Simulation summary

Sr2ScSbO6 (space group P21/c), Sb vacancy, in the growth that favours it most; r2SCAN with HSE06 band edges (remark: further charges may be stable); formation energy with Fermi level at valence band top (charge +3): 1.84 eV; formation energy with Fermi level at valence band top (charge +2): 3.88 eV; formation energy with Fermi level at valence band top (charge +1): 5.78 eV; formation energy with Fermi level at valence band top (charge 0): 7.31 eV; formation energy with Fermi level at valence band top (charge -1): 9.00 eV; formation energy with Fermi level at valence band top (charge -2): 11.40 eV
barium trimolybdate (space group P2_1/c), molybdenum vacancy, crystallographic site 4e at (0.28, 0.14, 0.6), synthesis conditions most favoring the defect; r2SCAN with HSE06 band edges; formation energy with Fermi level at valence band top (charge +2): 3.33 eV; formation energy with Fermi level at valence band top (charge +1): 4.67 eV; formation energy with Fermi level at valence band top (charge -1): 8.20 eV; formation energy with Fermi level at valence band top (charge -2): 9.93 eV; formation energy with Fermi level at valence band top (charge -3): 13.42 eV; formation energy with Fermi level at valence band top (charge -4): 17.03 eV
As4Ba3Si2 (space group C2/c), sulfur-on-arsenic substitution, at (0.24, 0.43, 0.25), Wyckoff 8f, defect E_form minimized over allowed chemical potentials; r2SCAN+rVV10 with HSE06 band edges; formation energy with Fermi level at valence band top (charge +1): -0.12 eV; formation energy with Fermi level at valence band top (charge 0): 1.19 eV; formation energy with Fermi level at valence band top (charge -1): 2.97 eV
hexagonal lanthanum oxide (space group P-3m1), cobalt-on-lanthanum substitution, at the defect's most favorable μ limit; r2SCAN with HSE06 band edges; formation energy with Fermi level at valence band top (charge -1): 3.97 eV; formation energy with Fermi level at valence band top (charge -2): 8.13 eV